tetragonal Cu2AuSbSe4 (space group I-42m) by DFT-LDA (remark: doubtful: it includes the strain energy of another functional's geometry) -> energy of mixing from Cu3SbSe4 and Au3SbSe4 in the I-42m structure 4.069 meV/atom
orthorhombic ZrGeTe3 (space group Pnma) by r2SCAN+rVV10 -> energy above hull 57 meV/atom, cohesive energy 4.13 eV/atom, density 5.71 g/cm³, formation energy with spin-orbit coupling -0.614 eV/atom
trigonal PbHg3SSe3 (space group P3m1), -1.5% biaxial strain in the (0001) plane by HSE -> theoretical band gap 0.71 eV
monoclinic CaIn(PO4)2 (space group C2/m) by HSE -> theoretical gap of one spin 6.07 eV
interface between ZrB2 and BP(001) by r2SCAN with HSE06 band edges (remark: this method failed a lab check: a barrier's change between two contacts on one III–V crystal; this method failed a lab check: a barrier's change between two nitrides or other such compounds on Si or Ge) -> electron barrier 1.03 eV, hole barrier 0.92 eV
tetragonal Ta2Ni9Sn (space group P4/mmm) by r²SCAN -> plasma frequency 1.99 eV, rms Fermi velocity 2.17 ×10⁵ m/s, resistivity times mean free path 30.3 ×10⁻¹⁶ Ω m², lowest plasma frequency 1.04 eV, highest plasma frequency 2.32 eV, resistivity times mean free path along best axis 22.7 ×10⁻¹⁶ Ω m²
MgHfO3 (space group R3c), at 300 K by r²SCAN -> lattice thermal conductivity within one 100 nm grain (a) 6.2 W/(m K), lattice thermal conductivity within one 100 nm grain (b) 6.2 W/(m K), lattice thermal conductivity within one 100 nm grain (c) 7.3 W/(m K)
trigonal KDyMgCl6 (space group P-31c) by r2SCAN+rVV10 shifted to the HSE06 gap -> refractive index at long wavelengths 1.65, electronic permittivity 2.73, refractive index at 589 nm 1.67, birefringence at long wavelengths 0.018, birefringence at 589 nm 0.019, Abbe number 46
tetragonal SrGaAl3 (space group I4mm) by r²SCAN -> bulk modulus 59 GPa
triclinic SrPuO2(SeO3)2 (space group P-1) by r²SCAN -> energy above hull 32 meV/atom, cohesive energy 4.73 eV/atom, density 5.16 g/cm³, formation energy with spin-orbit coupling -2.015 eV/atom
triclinic AmCl5 (space group P-1) by r2SCAN+rVV10 -> electron mass (at 23° from [011]) 1.9 m_e, electron mass (at 10° from [01−1]) 3.8 m_e, electron mass (at 12° from the normal to the bc plane) 4.7 m_e
tetragonal MgPt2Ga (space group P4/mmm) by r²SCAN -> density 13.47 g/cm³, mean distance to the nearest neighbour 2.720 Å, lattice constant a 4.061 Å, lattice constant c 3.620 Å, mean distance from the Ga site to its 12 nearest neighbours 2.771 Å